Calculated properties

## tetragonal RuNiAl2 (No. 99)
PBE results
unit-cell volume: 155.2 Å³
number of atoms in the cell: 12
volume per atom: 12.94 Å³